Al<sub>2</sub>AsCuS<sub>2</sub> (space group I-4m2) by N12 => elastic stiffness coefficient c<sub>13</sub> 64.20 GPa, elastic stiffness coefficient c<sub>33</sub> 111.8 GPa, elastic stiffness coefficient c<sub>44</sub> 47.75 GPa, ν (Hill average) 0.300, longitudinal sound velocity v<sub>l</sub> (polycrystalline) 6.011 km/s, v<sub>t</sub> (polycrystal) 3.210 km/s